When R-3c AlF3(01-12) on C2/c SrGeO3(10-1) is calculated with r2SCAN+rVV10, the work of separation W_sep is 1.18 J m⁻², the minimum distance across the interface d_min is 1.79 Å and the interface dipole Δ is 2.31 eV.
When monoclinic BaGaF5 [P21] is calculated with DFT (r2SCAN), the shear modulus is 22.2 GPa, the Young's modulus E is 58.2 GPa, the Poisson's ratio σ is 0.31, the density ρ is 5.10 g cm⁻³, the modulus of hydrostatic compression is 47.7 GPa and the universal anisotropic index is 0.63.
When Ti2Rh5ZnB2 [P4/mbm] is calculated with DFT (r2SCAN), the net magnetic moment μ is 0.00 μB per atom.
We ran DFT (r2SCAN) on SrRh2Zn2B [P4/mmm] and found that its formation enthalpy is -0.52 eV atom⁻¹.
We ran DFT (r2SCAN) on orthorhombic ScAuGe [Pnma] and found that its average partial charge on scandium by Bader partitioning is 1.59 e, its average partial charge on gold by Bader partitioning is -0.94 e and its average partial charge on germanium by Bader partitioning is -0.65 e.
When rhombohedral Ca2Zn12Al5 [R-3m] is calculated with DFT (r2SCAN), the ħω_p (intraband, unscreened) is 4.37 eV, the lowest-energy plasmon is 12.89 eV, the negative of the ratio of the real to the imaginary part of the permittivity at 633 nm is 0.50, the solar-weighted absorptance of an optically thick sample is 27 %, the T_lum (film thickness 10 nm) is 9 % and the spectral extent of optical hyperbolicity is 0.00 eV.
When Zr vacancy in orthorhombic CaZrO3 [Pnma] is calculated with r2SCAN with HSE06 band edges, the unpaired electron count at charge -4 is 0.00.
When a film of PtGa2 on 4H-SiC(0001) is calculated with r2SCAN with HSE06 band edges (remark: this method failed its lab check), the ΦBn is 1.59 eV and the ΦBp is 1.55 eV.
We ran hybrid DFT (HSE06) on orthorhombic Ga2AlP3 [C222] and found that its calculated energy gap is 2.31 eV.
We ran r2SCAN+U on triclinic Fe2GeO5 [P-1] and found that its average QTAIM atomic volume of Fe is 7.6 Å^3, its average QTAIM atomic volume of Ge is 7.8 Å^3 and its average QTAIM atomic volume of O is 13.1 Å^3.
When rhombohedral MgCd3Br8 [R-3m] is calculated with r2SCAN+rVV10, the in-plane (ab) electron effective mass is 0.30 m_e and the c-axis electron effective mass is 0.34 m_e.
When a H–H defect pair (H_i–H_i) in cubic BN is calculated with hybrid DFT (HSE06), the total magnetic moment in charge state +2 is 0 μ_B and the total magnetic moment in charge state 0 is 0 μ_B.
We ran r2SCAN+U on orthorhombic MgZnV4O10 [Amm2] (T = 300 K) and found that its cubic anharmonicity of the forces at classical thermal amplitudes as a percentage of the harmonic term is 15, its 4ph percentage of the scattering rate of heat-carrying modes is 25 and its coherence contribution to lattice thermal conductivity in percent is 12.
When orthorhombic FeNi2Au [Pmmm] is calculated with r2SCAN + spin-orbit coupling, the magnetocrystalline anisotropy energy per unit volume is 0.70 MJ/m³, the MCA energy is 0.074 meV per magnetic atom, the magnetocrystalline anisotropy field μ₀H_A is 1.7 T, the magnetic hardness parameter κ is 0.91, the upper limit of the energy product is 212 kJ/m³ and the μ₀M_spin is 1.03 T.
We ran DFT (r2SCAN) on kappa-phase Hf9Mo4Ge and found that its stiffness coefficient c11 is 208 GPa, its stiffness coefficient c12 is 95.4 GPa, its stiffness coefficient c13 is 112 GPa, its stiffness coefficient c33 is 253 GPa and its stiffness coefficient c44 is 75.0 GPa.
We ran DFT (r2SCAN) on orthorhombic Sc5Cu2Al4 [Pbam] and found that its real part of the relative permittivity at 633 nm is -0.58 and its ε″(633 nm) is 22.